Computed values

formula & space group & method & result \\
\hline
orthorhombic WP$_2$ & - & DFT-HSE06 & cell volume (Z = 4) 174.3 Å³ \\
Zr$_2$BiKO$_6$ & Amm2, orthorhombic & SevenNet-l3i5 (machine-learned potential) & unit cell volume (Z = 2) 300.8 Å³; volume per atom 15.04 Å³ \\
Ag$_2$ClBr & R$\bar{3}$m, rhombohedral & GFN1-xTB (tight binding) & unit cell volume (hexagonal axes) 280.6 Å³; number of formula units Z 3 \\
In3AsSb2 & I-4m2 & DFT (LDA) & conventional cell volume 378.8 Å³; number of formula units Z 2 \\
Tl3NbSe4 & I-43m & r²SCAN+rVV10 & cell volume V 485.3 Å³; number of formula units Z 2 \\
Sn$_5$Pb$_4$Cs$_4$ & I4mm, tetragonal & DFT-r2SCAN & volume of the unit cell 1216 Å³; number of atoms in the cell 26 \\
HfSn$_2$Cl$_8$ & C2/m, monoclinic & rev-vdW-DF2 & unit cell volume (Z = 2) 627.7 Å³; volume per atom 28.53 Å³ \\
AgNO$_3$ & R$\bar{3}$c, rhombohedral & DFT-r2SCAN & unit cell volume (hexagonal axes) 392.7 Å³; number of formula units Z 6 \\
Ca3Nb2O8 & C2/m & r²SCAN+D3(BJ)-ATM & conventional cell volume (Z = 2) 374.1 Å³ \\
Hf2ZrTiO8 & P-4m2 & PET-OMAD-S (machine-learned potential) & unit cell volume 159.2 Å³; number of formula units Z 1; volume per atom 13.27 Å³ \\
NiMg$_2$S$_3$O & Amm2, orthorhombic & DFT-r2SCAN & unit cell volume (Z = 2) 223.6 Å³ \\
Zn$_3$Hg$_2$MgSe$_6$ & Pmm2, orthorhombic & DFT-PBEsol & cell volume 300.9 Å³; number of atoms in the cell 12 \\
AlGaP$_2$ & R3m, rhombohedral & DFT-PBE & cell volume (hexagonal axes) 250.5 Å³; number of formula units Z 3; volume per atom 20.87 Å³ \\
β-Nb$_2$C & - & PET-OMAD-S (machine-learned potential) & cell volume 124.0 Å³; number of formula units Z 3 \\
Rh$_7$Zr$_4$Ge$_6$ & Im$\bar{3}$m, cubic & DFT-r2SCAN & unit cell volume (Z = 2) 542.0 Å³ \\
SnMgO$_2$ & P3m1, trigonal & DFT-PBE & cell volume 64.09 Å³; number of atoms in the cell 4; volume per atom 16.02 Å³ \\
CsSe$_2$O$_6$ & Fd$\bar{3}$m, cubic & DFT-PBE & unit cell volume 985.3 Å³; number of formula units Z 8 \\
RuLuGe & P$\bar{6}$2m, hexagonal & DFT-r2SCAN & conventional cell volume 156.0 Å³; number of formula units Z 3; volume per atom 17.33 Å³ \\
HgF & I4/mmm, tetragonal & MS2 & volume of the conventional unit cell 147.9 Å³; number of atoms in the cell 8 \\
MgTlSbBr$_6$ & P$\bar{3}$1m, trigonal & DFT-HSE06 & unit cell volume (18 atoms) 693.0 Å³ \\
wurtzite InAs & P63mc & DFT-PBE & unit-cell volume (Z = 2) 118.5 Å³ \\
La$_5$Ca$_3$Se$_8$ & R$\bar{3}$m, rhombohedral & r²SCAN+rVV10 & unit-cell volume (hexagonal axes, Z = 3) 1308 Å³ \\
ZnPd$_7$Mn$_{13}$ & Imm2, orthorhombic & DFT-r2SCAN & unit cell volume (Z = 2) 617.0 Å³ \\
AlSb & - & DFT (LDA) & unit-cell volume (8 atoms) 227.4 Å³ \\